Simulation summary

Calculations on Cu2HgSiS4 (I-42m) with GGA-PBEsol yield a unit cell volume of 301.1 Å³, a number of atoms in the cell of 16 and a volume per atom of 18.82 Å³.

Calculations on MnCoC2O6 (R-3) with DFT-LDA (remark: not the ground state) yield a conventional cell volume (hexagonal axes, Z = 3) of 269.9 Å³.